crystal; symmetry; case; method; remark; formation energy [eV per atom]; observed
La11V12O36; P1; -; r2SCAN+U; -; -3.2; -
Ag2LuGaSe4; I-4; -; r²SCAN; -; -0.9; -
Mg4Rh5In; #166; -; r²SCAN; -; -0.5; -
NpFe; #227; -; r²SCAN; -; 0.0; -
NaTiIO6; #163; -; r²SCAN; -; -1.6; -
Cu4C4N4Se3S; #8; -; PET-OMAD-S (machine-learned potential); -; 0.3; -
ZrMnAs2; P-3m1; -; r²SCAN; -; -0.7; -
VSnS4; #13; ultrathin sheet, 1 layer; HSE06+D3(BJ); doubtful: it includes the strain energy of another functional's geometry; -0.6; -
orthorhombic SiS2; #72; -; PET-OMATPES (a learned potential that was trained on r2SCAN), at its own relaxed structure and not DFT's; -; -0.8; formation enthalpy -250.6 kJ/mol, or -0.8658 eV/atom (298 K)
Sc8Zr24C; P4/mmm; no spin; r²SCAN; -; 0.0; -
LaCuGe2Si; #107; -; HSE; doubtful: it includes the strain energy of another functional's geometry; -0.5; -
La2Co2Ga; #127; -; r²SCAN; -; -0.1; -